Compound	Space group	Method	Calculated absorption threshold measured from the band-gap energy [eV]	E_onset (direct absorption, α = 10/μm) [eV]	Optical absorption coefficient for vertical transitions at a wavelength of 589 nm [per μm]	Photovoltaic efficiency limit of a 0.5 μm film from direct optical transitions [%]
monoclinic K₂PuI₄Br₂	C2/m	r2SCAN+rVV10 shifted to the HSE06 gap	0.25	2.32	7.6	23.9
AgNi(SO4)2	P-1	r2SCAN+U shifted to the HSE06 gap	0.03	1.33	27	32.1
orthorhombic Co₂RhS₄	Imma	r2SCAN shifted to the HSE06 gap	0.03	1.61	75	31.0
monoclinic BiAmO₃	C2/m	r2SCAN shifted to the HSE06 gap	0.01	2.54	1.8	20.0
orthorhombic Ca₁₁AlP₉	Iba2	r2SCAN shifted to the HSE06 gap	0.24	2.62	0.00	12.3
Rb2YUSe4	P2/m	r2SCAN+rVV10 shifted to the HSE06 gap	0.05	1.38	7.3	29.0
Na3CrV2Se6	C2/m	r2SCAN shifted to the HSE06 gap	0.06	1.23	8.0	31.8
Li2TeBr6	P-31m	r2SCAN shifted to the HSE06 gap + spin-orbit coupling	0.00	2.78	0.00	11.6
monoclinic Pb₂CuO₂IBr	Cm	r2SCAN+rVV10 shifted to the HSE06 gap	0.37	1.91	13	19.7
CdAsSe2Cl	C2/m	r2SCAN+rVV10 shifted to the HSE06 gap	0.48	2.43	1.4	18.5
Tl2PbHgO2	P21/m	r2SCAN+rVV10 shifted to the HSE06 gap	0.75	1.90	11	8.3
trigonal Ba₃TeS₂	P3̄m1	r2SCAN+rVV10 shifted to the HSE06 gap	0.36	3.13	0.00	8.1